* IrMgNiSn in I-4m2, tetragonal: r²SCAN distance to the convex hull 51 meV per atom, cohesive energy 4.48 eV/atom, density of states at the Fermi level 0.34 per eV per atom, bare Sommerfeld coefficient 3.20 mJ/(mol K²), density ρ 10.78 g/cc, ΔEf with SOC -0.280 eV/atom
* Cu3Hf4Ir2 in P-3m1, trigonal: r²SCAN distance to the convex hull 105 meV per atom, cohesive energy 6.20 eV/atom, density of states at the Fermi level 0.53 per eV per atom, bare Sommerfeld coefficient 11.16 mJ/(mol K²), density ρ 14.01 g/cc, ΔEf with SOC -0.497 eV/atom
* Au6CrPd2 in C2/m, monoclinic: r²SCAN distance to the convex hull 0.0 meV per atom, cohesive energy 3.69 eV/atom, density of states at the Fermi level 0.37 per eV per atom, bare Sommerfeld coefficient 7.83 mJ/(mol K²), density ρ 16.03 g/cc, ΔEf with SOC -0.118 eV/atom
* Y2Ni4Ge2SbAs in Amm2: PBEsol+DMFT electronic specific heat coefficient 10.23 mJ/(mol K²)
* Ga3Ru2Y in Cmcm, orthorhombic: r²SCAN distance to the convex hull 43 meV per atom, cohesive energy 4.73 eV/atom, density of states at the Fermi level 0.53 per eV per atom, bare Sommerfeld coefficient 7.56 mJ/(mol K²), density ρ 8.01 g/cc
* In2Pt2Sc in P-3m1, trigonal: r2SCAN, harmonic edge wavenumber ratio ν_high/ν_low for the first gap in the r2SCAN lattice vibration spectrum (1 in the absence of a gap) 1.11, r2SCAN-calculated energy of zero-point motion 23.8 meV per atom, S_vib(298 K, r2SCAN) 200.0 J/(mol K)
* AgLaSb2 in P4/nmm, tetragonal: r2SCAN+rVV10 vibrational entropy S_vib at T = 50 K 28.8 J/(mol K), vibrational entropy S_vib at T = 100 K 76.8 J/(mol K), vibrational entropy S_vib at T = 200 K 139.2 J/(mol K), vibrational entropy S_vib at T = 298 K 177.6 J/(mol K), vibrational entropy S_vib at T = 600 K 246.8 J/(mol K), vibrational entropy S_vib at T = 1000 K 297.2 J/(mol K)
* Gd2MoO12Se3 in P-1, triclinic: r²SCAN vibrational entropy S_vib at T = 50 K 27 J/(mol K), vibrational entropy S_vib at T = 100 K 99 J/(mol K), vibrational entropy S_vib at T = 200 K 248 J/(mol K), vibrational entropy S_vib at T = 298 K 373 J/(mol K), vibrational entropy S_vib at T = 600 K 639 J/(mol K), vibrational entropy S_vib at T = 1000 K 855 J/(mol K)
* Ga12Mn in Im-3m, cubic: r²SCAN distance to the convex hull 62 meV per atom, cohesive energy 2.86 eV/atom, density of states at the Fermi level 0.29 per eV per atom, bare Sommerfeld coefficient 8.8 mJ/(mol K²), density ρ 6.46 g/cc
* INaO6Pb2 in P21/c, monoclinic: r²SCAN vibrational entropy S_vib at T = 50 K 42 J/(mol K), vibrational entropy S_vib at T = 100 K 100 J/(mol K), vibrational entropy S_vib at T = 200 K 195 J/(mol K), vibrational entropy S_vib at T = 298 K 269 J/(mol K), vibrational entropy S_vib at T = 600 K 423 J/(mol K), vibrational entropy S_vib at T = 1000 K 546 J/(mol K)
* CrGe6V2 in C222, orthorhombic: r²SCAN distance to the convex hull 120 meV per atom, cohesive energy 4.04 eV/atom, density of states at the Fermi level 0.23 per eV per atom, bare Sommerfeld coefficient 4.86 mJ/(mol K²), density ρ 7.49 g/cc
* Y2FeRh4B4 in Fmmm: r²SCAN distance to the convex hull 37 meV per atom, cohesive energy 6.09 eV/atom, density of states at the Fermi level 0.18 per eV per atom, bare Sommerfeld coefficient 4.6 mJ/(mol K²), density ρ 8.04 g/cc
* melt-quenched amorphous (SiO2)0.503(MgO)0.24(Al2O3)0.093(ZrO2)0.164: r2SCAN+rVV10 (remark: a learned potential made the glass) vibrational entropy S_vib at 300 K 1.83 k_B per atom, zero-point vibrational energy 90.8 meV per atom
* BaLi4P4Sr3 in C2/m, monoclinic: PET-OMAD-S (machine-learned potential) directionally averaged linear coefficient of thermal expansion (CTE) at 300 K 12.95 10⁻⁶/K, Grüneisen constant γ at 300 K 0.984, isobaric heat capacity at 300 K 273.4 J/(mol K), 298.15 K entropy 370.9 J/(mol K)
* Y2TaNbSi2 in P-4m2: PBEsol+DMFT electronic specific heat coefficient 23.802 mJ/(mol K²)
* rock-salt AsY: r²SCAN distance to the convex hull 0.0 meV per atom, cohesive energy 5.31 eV/atom, density of states at the Fermi level 0.08 per eV per atom, bare Sommerfeld coefficient 0.36 mJ/(mol K²), density ρ 5.51 g/cc; vs measured: cohesive energy = 1043 kJ/mol (heats of formation), density = 5.59 g/cm³ (cubic)